{"compound": "zircon-type LuPO4", "method": "r2SCAN, quasi-harmonic to first order", "constant-volume thermal pressure coefficient at 300 K from the r2SCAN functional [MPa/K]": 2.13}